DFT results

strontium tin sulfide (SrSnS3) (No. 62) by r2SCAN meta-GGA -> dω/dP of the highest-frequency phonon 4.7 cm-1/GPa, Grueneisen coefficient of the highest-lying vibrational mode 0.76, minimum of −∂ln ωi/∂ln V over modes with ωi ≥ 50 cm-1 0.34, B 55 GPa
Y6SeO12 (No. 148), H_i, in equilibrium with the phases into which the crystal would decompose by r2SCAN with HSE06 band edges -> E_form (EF at midgap) 1.03 eV
La4PN2Te2 (C2/m) by r2SCAN+rVV10 -> principal component of the electric field gradient at the tellurium site 11.0 ×10²¹ V/m², EFG asymmetry parameter η at the Te site 0.08
film of hafnium(0001) on rock salt-type magnesium oxide (110) by r2SCAN+rVV10 with HSE06 band edges -> n-SBH 2.19 eV
In0.9375Al0.0625As0.875Sb0.125/In0.625Al0.375As0.6875Sb0.3125 on GaSb(001) by HSE06 with spin–orbit coupling -> conduction-band edge of In0.625Al0.375As0.6875Sb0.3125 above that of In0.9375Al0.0625As0.875Sb0.125 0.494 eV, valence-band edge of In0.9375Al0.0625As0.875Sb0.125 above that of In0.625Al0.375As0.6875Sb0.3125 -0.0105 eV, calculated Eg(In0.9375Al0.0625As0.875Sb0.125) 0.250 eV, calculated Eg(In0.625Al0.375As0.6875Sb0.3125) 0.734 eV
yttrium scandium zirconium phosphide (Y2ScZrP4) (No. 10) by r2SCAN meta-GGA -> elastic constant C11 198 GPa, elastic constant C12 51.4 GPa, elastic constant C13 67.4 GPa, elastic constant C22 199 GPa, elastic constant C23 67.2 GPa, elastic constant C33 185 GPa
Na2PtH4 (I4/mmm) by r2SCAN meta-GGA -> highest infrared-active longitudinal optical mode frequency 1818 1/cm
Y3Co2In3 (C2/m) by r2SCAN meta-GGA -> mean-field estimate of the ordering temperature 1040 K, Weiss temperature 978 K, magnon band width 923 meV
RbNaI2O6 (Pm) by DFT (PBEsol) -> electron effective mass 0.41 m_e
V9S8 (P1) by r2SCAN+U and HSE06 -> highest infrared-active longitudinal optical mode frequency 392 1/cm
a-Ta0.89Y0.11O2.39 by r2SCAN+rVV10 (remark: a learned potential made the glass) -> harmonic specific heat at 100 K 0.132 J g⁻¹ K⁻¹, harmonic specific heat at 150 K 0.193 J g⁻¹ K⁻¹, harmonic specific heat at 200 K 0.239 J g⁻¹ K⁻¹, harmonic specific heat at 250 K 0.274 J g⁻¹ K⁻¹, harmonic specific heat at 300 K 0.300 J g⁻¹ K⁻¹, harmonic specific heat at 400 K 0.335 J g⁻¹ K⁻¹
CrVO4-type InPO4 (Cmcm) by r2SCAN shifted to the HSE06 gap -> static refractive index n(0) 1.71, ion-clamped dielectric constant 2.93, index of refraction at 589 nm 1.73, long-wavelength refractive-index anisotropy 0.030, Δn(589 nm) 0.034, Abbe value 57; vs experimental value: refractive index 1.608 (orthorhombic, least principal value)